DFT results

Compound	Space group	Method	Result
Sr3LaAg2Zn2	Cm, No. 8	BEEF-vdW	unit cell volume (16 atoms) 507.2 Å³
Sb6STe8	Cm, No. 8	PET-OMAD-S+D3(BJ) (machine-learned potential)	unit cell volume 866.7 Å³; number of atoms in the cell 30
FePd8Ni2	C2/m, No. 12	PET-OMat-S (machine-learned potential)	unit cell volume (Z = 2) 314.6 Å³
TiNbGe4	F222, No. 22	PBEsol	unit cell volume (24 atoms) 381.7 Å³
zinc-blende ZnS	F-43m	PBEsol	unit cell volume 153.8 Å³; number of formula units Z 4; volume per atom 19.22 Å³
HfInTe2	R-3m	r2SCAN	unit cell volume (hexagonal axes) 404.3 Å³; number of atoms in the cell 12; volume per atom 33.69 Å³
CuCd	Pnma, No. 62	LDA	unit cell volume 116.6 Å³; number of formula units Z 4
ordered Ge0.2Si0.8	I41/amd, No. 141	PBEsol	unit cell volume 410.3 Å³; number of atoms in the cell 20
PtTe2	P-3m1	LDA	unit cell volume 72.60 Å³; number of atoms in the cell 3; volume per atom 24.20 Å³
C17H15N3OS	P-1, No. 2	r2SCAN+rVV10	unit cell volume 680.1 Å³; number of formula units Z 2
Rb2Cu2TiS4	P42/mcm	PBEsol	unit cell volume (18 atoms) 401.4 Å³; volume per atom 22.30 Å³
Li2Mo2O5(SeO3)2	Pmn21, No. 31	r2SCANh	unit cell volume (204 atoms) 2642 Å³; volume per atom 12.95 Å³